When BaSrCa5Bi2SiO6 (Cmcm) is calculated with r²SCAN, the elongation of the equilibrium crystal shape is 1.09, the sphericity of the Wulff shape is 0.79 and the E_f of a 5 nm nanoparticle is -2.491 eV atom⁻¹.
When Pr4HgSe3 (I4/mmm) is calculated with r2SCAN+rVV10, the elongation of the equilibrium crystal shape is 1.02, the equilibrium crystal shape (ECS) flatness is 1, the weighted surface energy of the Wulff shape is 0.81 J m-2 and the E_f of a 5 nm nanoparticle is -1.566 eV atom⁻¹.